Simulation summary

When a (0001) slab of Eu2In3Al [P3m1] is calculated with r2SCAN (remark: on the Eu side of (0001), next to Al, Eu and In), the r2SCAN activation energy for dissociation of adsorbed N2 is 1.44 eV, the dissociative adsorption barrier of gas-phase N2 (r2SCAN) is 0.72 eV, the EFS(N2 dissociation, adjacent fragments, r²SCAN) is 0.53 eV and the DFT-r2SCAN transition-state energy for bond cleavage in N2 is 0.718 eV.